Simulation summary

Task: estimate the TM result for monoclinic InBiSb2Te6 in C2 (C2-ordered, unlike-pair fraction 54%).
Answer: electronic density of states near the Fermi level (within about 0.4 eV) 0.446 states/eV per atom

Task: estimate the r2SCAN+U+rVV10 result for tetragonal HgCuCs2Cl6 in I4/mmm.
Answer: dNN(Cu–Cl) 2.29 angstrom, dNN(Hg–Cl) 2.37 angstrom and dNN(Cs–Cl) 3.66 angstrom

Q: What does r2SCAN give for monoclinic ordered Hf0.5Ti0.5NbN in Pm?
A: The average volume per atom is 13.6 Å³ per atom.

Task: estimate the PBEsol result for triclinic Sn4Ge10SiC in P1.
Answer: average volume per atom 23.7 Å³ per atom

Q: What does r2SCAN with HSE06 band edges give for a vacant sodium site in rhombohedral U3CdNa4N8 in R-3m (on the 9e position, fractional coordinates 0.5, 0, 0)?
A: The charge-state transition level (+2/+3) referenced to the VBM is 0.04 eV and the charge-state transition level (+2/+3) under the CBM is 2.24 eV.

Task: estimate the r2SCAN result for a (10-14)-oriented surface of rhombohedral PaNdC2 in R-3m (remark: on (10−14), next to C, Nd and Pa).
Answer: r²SCAN barrier height Eb for dissociative chemisorption of gaseous N2 0.41 eV, energy barrier for N2 dissociation from the molecularly adsorbed state (r²SCAN) 0.94 eV, r2SCAN transition-state energy for N2 dissociation 0.41 eV and energy of dissociatively adsorbed N2 with adjacent fragments, using the r²SCAN functional -2.72 eV

Task: estimate the r2SCAN result for a (1 0 1)-oriented surface of tetragonal TiMgN2 in I4_1/amd (outermost layer MgN, subsurface TiN).
Answer: surface energy σ 1.48 J/m^2

Task: estimate the r2SCAN+rVV10 result for rhombohedral Bi3CeRb3S8 in R-3m.
Answer: Vzz(Bi) -4.57 ×10²¹ V/m², asymmetry parameter η of the Bi EFG tensor 0.93, unsigned quadrupole coupling constant (QCC) of Bi 46.6 MHz and highest NQR transition frequency for Bi 7.20 MHz

Task: estimate the r2SCAN+rVV10 result for orthorhombic Na7O2I3 in Cmmm.
Answer: me*[001] 0.29 m_e, electron effective mass along a 0.36 m_e and electron effective mass along b 0.39 m_e

Task: estimate the r2SCAN+rVV10 result for LaScO3 (001) covered by Ti (0001) (remark: this method failed a lab check: a work of adhesion's change between two substrates).
Answer: work of separation W_sep 2.40 J/m^2, adhesion work (no more than twice the surface energy of the metal) 2.40 J/m^2 and contact angle 90.2 degrees

Q: What does r2SCAN give for tetragonal HfBa2O2S2 in I4/mmm?
A: The Fröhlich coupling constant α for electrons is 2.89, the e⁻ polaron binding energy is 129 meV, the polaron-renormalized electron effective mass is 1.3 m_e, the αh is 2.89, the polaronic binding energy of a hole is 127 meV and the hole effective mass including the polaron correction is 1.3 m_e.

Q: What does r2SCAN give for the (111) surface of Heusler Co2TiSn in Fm-3m (ending in Ti over Co)?
A: The workfunction is 3.12 eV.

Task: estimate the r2SCAN result for cubic RuCrNbTa in F-43m.
Answer: ratio of absorption cross-section to particle volume for a small sphere suspended in water at wavelengths of 400 to 700 nm 8.1 μm²/μm³ and ratio of absorption cross-section to particle volume for a small sphere suspended in water at wavelengths of 700 to 1350 nm 2.2 μm²/μm³

Q: What does SOGGA give for LiNbO3-type lithium tantalate (under +3.38% shear between [0001] and [11-20])?
A: The calculated direct band gap is 3.771 eV.
Experiment gives unstrained LiTaO3 (R3c) a smallest direct gap of 4.9 eV (298 K).

Q: What does r2SCAN+rVV10 give for orthorhombic mercury telluride in Pnma?
A: The bulk elastic modulus is 22 GPa.
As measured, HgTe (cubic ZnS type, F-43m) has a bulk modulus of 44 GPa (mean cation polyhedral modulus, equals crystal's by symmetry).

Q: What does r2SCAN give for tetragonal AlZnCo2 in P4/mmm?
A: The ratio of absorption cross-section to particle volume for a small sphere suspended in water at wavelengths of 400 to 700 nm is 19 μm²/μm³ and the ratio of absorption cross-section to particle volume for a small sphere suspended in water at wavelengths of 700 to 1350 nm is 5.9 μm²/μm³.

Task: estimate the HSE06 result for a random alloy of Ni1.25Mg0.75GeO4 in Fd-3m.
Answer: calculated VBM–CBM gap 4.06 eV

Task: estimate the r2SCAN result for triclinic Zn8CuPd2 in P-1.
Answer: average volume per atom 13.7 Å³ per atom

Q: What does r2SCAN give for pyrite-type lead dioxide in Pa-3 (evaluated at temperature T = 600 K)?
A: The median phonon mean free path for heat conduction is 3.3 nm, the median vg (heat carriers) is 2.1 km/s and the median τ of heat-carrying phonons is 1.8 ps.

Task: estimate the r2SCAN result for NiPdZn4 in C2/m.
Answer: density of states at the Fermi energy 0.31 per eV per atom

Task: estimate the r2SCAN+rVV10 result for C5H6Br2S5 in P-1.
Answer: energy above hull (E_hull) 149 meV atom⁻¹, E_coh 3.93 eV per atom and density ρ 2.29 g cm⁻³

Q: What does r2SCAN + SOC give for monoclinic RuSr2TlO6 in C2/m?
A: The magnetocrystalline anisotropy constant is 0.087 MJ/m³ and the magnetic anisotropy energy (MAE) is 0.074 meV per magnetic atom.

Task: estimate the r2SCAN result for cubic WTi in Fd-3m.
Answer: vibrational free energy F_vib at T = 50 K 31 meV atom⁻¹, vibrational free energy F_vib at T = 100 K 28 meV atom⁻¹, vibrational free energy F_vib at T = 200 K 9 meV atom⁻¹, vibrational free energy F_vib at T = 298 K -20 meV atom⁻¹, vibrational free energy F_vib at T = 600 K -151 meV atom⁻¹ and vibrational free energy F_vib at T = 1000 K -386 meV atom⁻¹

Q: What does r2SCAN+rVV10 shifted to the HSE06 gap give for C2H2F3KO4S in P21/c?
A: The refractive index in the long-wavelength limit is 1.45, the high-frequency dielectric constant is 2.11, the index of refraction at 589 nm is 1.46, the birefringence Δn at long wavelengths is 0.024, the birefringence at 589 nm is 0.025 and the Abbe value is 92.

Task: estimate the r2SCAN result for tetragonal RhPt2Sb in P4/mmm.
Answer: dNN(Pt–Pt) 2.79 angstrom and dNN(Rh–Sb) 2.79 angstrom

Task: estimate the HSE06 result for nitrogen incorporated on the sulfur sublattice in monoclinic GaIn2BiS6 in P2_1/m (on the 2e position, fractional coordinates 0.46, 0.25, 0.73) (remark: further charges may be stable).
Answer: charge-state transition level (+1/+3) referenced to the VBM 0.59 eV, charge-state transition level (+1/+3) under the CBM 2.12 eV, charge-state transition level (-1/+1) referenced to the VBM 0.66 eV and charge-state transition level (-1/+1) under the CBM 2.06 eV

Q: What does HSEsol give for RuN2 in Pnnm?
A: The lowest zone-centre optic mode frequency (negative when imaginary) is 195.2 1/cm.

Q: What does r2SCAN give for Ag3SCl in P21?
A: The average volume per atom is 21.7 Å³ per atom.

Task: estimate the r2SCAN result for trigonal Pb2Pt3Ti3Si in P3m1.
Answer: average volume per atom 19.4 Å³ per atom

Q: What does vdW-DF2 give for tetragonal AgLaOSe in P4/nmm?
A: The lowest zone-centre optic mode frequency (negative when imaginary) is 18.04 1/cm.

Task: estimate the r2SCAN with HSE06 band edges result for S on F's site in BaZn(CO3)F2 in P63/m (in the growth that favours it most) (remark: further charges may be stable).
Answer: E_form at the VBM (q = +2) -0.11 eV, E_form at the VBM (q = 0) 3.02 eV and E_form at the VBM (q = -1) 6.06 eV

Task: estimate the r2SCAN+rVV10 shifted to the HSE06 gap result for CsPaCl5 in C2/c.
Answer: refractive index in the long-wavelength limit 1.70, high-frequency dielectric constant 2.88, index of refraction at 589 nm 1.72, birefringence Δn at long wavelengths 0.059, birefringence at 589 nm 0.063 and Abbe value 45